Crystal; Space group; Case; Theory; Harmonic heat capacity at 298 K by a learned potential [J/(mol K)]; expt.
cubic zirconium(III) nitride (ZrN); -; -; a learned potential, harmonic, at constant volume, without any electrons' part, on a structure that the potential relaxed and DFT didn't; 38.8; heat capacity 39.6 J/(mol K) (rock salt)
BC2Y2; I4/mmm, no. 139; -; a learned potential, harmonic, at constant volume, without any electrons' part, on a structure that the potential relaxed and DFT didn't; 92.0; -
Ga8Mg3S6Se9; P1, no. 1; element: Mg; a learned potential, harmonic, at constant volume, without any electrons' part, on a structure that the potential relaxed and DFT didn't; 590; -
TiWO5; P21/c; -; PET-MAD, harmonic, at constant volume, on a structure that the potential relaxed and DFT didn't; 128.8; -
δ1-molybdenum mononitride (MoN); -; -; a learned potential, harmonic, at constant volume, on a structure that the potential relaxed and DFT didn't; 39.2; -
Mn2Ni3Si3; P21/m, no. 11; -; PET-OMat, harmonic, at constant volume, on a structure that the potential relaxed and DFT didn't; 175.2; -
N3ScTi2; P-3m1, no. 164; -; a learned potential, harmonic, at constant volume, without any electrons' part, on a structure that the potential relaxed and DFT didn't; 106.8; -
tetragonal dimolybdenum nitride (Mo2N); -; -; a learned potential, harmonic, at constant volume, without any electrons' part, on a structure that the potential relaxed and DFT didn't; 60.3; Mo2N (Fe4N type, Pm-3m): heat capacity 60.3 J/(mol K)
MoO5Zn2; C2/m, no. 12; -; PET-MAD, harmonic, at constant volume, on a structure that the potential relaxed and DFT didn't; 155.2; -
Al2BiSe4; P4/nnc, no. 126; -; a learned potential, harmonic, at constant volume, on a structure that the potential relaxed and DFT didn't; 160.3; -
CuF4Sc2Te2; C2/m, no. 12; -; PET-MAD, harmonic, at constant volume, on a structure that the potential relaxed and DFT didn't; 200.7; -
Zr8NbPb3C6; P63/mcm; element: Pb; a learned potential, harmonic, at constant volume, without any electrons' part, on a structure that the potential relaxed and DFT didn't; 364; -
wolframite-type manganese(II) molybdate (MnMoO4); P2/c, no. 13; -; a learned potential, harmonic, at constant volume, without any electrons' part, on a structure that the potential relaxed and DFT didn't; 111.6; MnMoO4 (C2/m): heat capacity 124.1 J/(mol K) (298 K)
AgBeHgInTe4; I-4, no. 82; -; a learned potential, harmonic, at constant volume, on a structure that the potential relaxed and DFT didn't; 188.0; -
CrLaO6Y; P-1, no. 2; -; PET-MAD, harmonic, at constant volume, on a structure that the potential relaxed and DFT didn't; 172.8; -
AuGaO4Zr; C2/c, no. 15; -; PET-MAD, harmonic, at constant volume, on a structure that the potential relaxed and DFT didn't; 136.5; -
GeMoO5; P-1, no. 2; -; PET-MAD, harmonic, at constant volume, on a structure that the potential relaxed and DFT didn't; 124.6; -
Lu2MoO5; C2/m, no. 12; -; PET-MAD, harmonic, at constant volume, on a structure that the potential relaxed and DFT didn't; 159.2; -
Dy3GaO6; Cmc21, no. 36; -; a learned potential, harmonic, at constant volume, without any electrons' part, on a structure that the potential relaxed and DFT didn't; 199; -
BeGe4Ni7; Pm, no. 6; element: Be; a learned potential, harmonic, at constant volume, without any electrons' part, on a structure that the potential relaxed and DFT didn't; 277; -
Cu2SiO3(SeO3); P-1; -; PET-OMat, harmonic, at constant volume, on a structure that the potential relaxed and DFT didn't; 186; -
Ge2VZr; Pbam, no. 55; -; PET-OMat, harmonic, at constant volume, on a structure that the potential relaxed and DFT didn't; 92.8; -
rhombohedral BiFeO3; R3c; -; a learned potential, harmonic, at constant volume, without any electrons' part, on a structure that the potential relaxed and DFT didn't; 101.5; -
AsFeOSr; Imm2, no. 44; -; PET-OMat, harmonic, at constant volume, on a structure that the potential relaxed and DFT didn't; 90.0; -
AlMgN3Sr2; P-1, no. 2; -; PET-MAD, harmonic, at constant volume, on a structure that the potential relaxed and DFT didn't; 136.5; -
double perovskite Ba2MnWO6; Fm-3m; -; a learned potential, harmonic, at constant volume, on a structure that the potential relaxed and DFT didn't; 203; -
Al2F6KO6RbTa2; Imm2, no. 44; element: K; a learned potential, harmonic, at constant volume, without any electrons' part, on a structure that the potential relaxed and DFT didn't; 344; -
CaFeIn3O4; R-3m, no. 166; -; PET-OMat, harmonic, at constant volume, on a structure that the potential relaxed and DFT didn't; 196.2; -
SnVO2; Cmcm; -; PET-OMat, harmonic, at constant volume, on a structure that the potential relaxed and DFT didn't; 85.2; -
AgGa4P3Se2; C2/c, no. 15; -; PET-MAD, harmonic, at constant volume, on a structure that the potential relaxed and DFT didn't; 227; -
BiMnNi2; P-3m1, no. 164; -; PET-OMat, harmonic, at constant volume, on a structure that the potential relaxed and DFT didn't; 94.8; -
Cu2Ta3; I4/mmm, no. 139; -; a learned potential, harmonic, at constant volume, without any electrons' part, on a structure that the potential relaxed and DFT didn't; 119.5; -